Simulation summary

DFT-PBE gives hexagonal PbF₂ (#194) a net magnetic moment of 0.00 μB per formula unit. DFT (LDA) predicts that trigonal PtVSe₂Te₂ (#156) (remark: another spin order may be lower) has a total spin moment of 1.35 μB/formula unit. r²SCAN+rVV10 gives UO2F (P21/m) a net moment of 0.00 μB per formula unit. r²SCAN+U predicts that monoclinic NiYO₃ has a total spin moment per formula unit of 1.0 μB. DFT-HSE06 predicts that α-InCuSe₂ has a magnetic moment per formula unit of 0.00 μB. DFT-PBEsol predicts that rhombohedral CuAgF₆ (#148) has a total magnetic moment of 0.00 μB per formula unit. r²SCAN+U gives Sr16Cr7TiSb8O48 (I4/m) (remark: the magnetic order is undecided) a total spin moment per formula unit of 22.00 μB. DFT-r2SCAN predicts that TaOsP (Pnma) has a net moment of 0.00 μB per formula unit.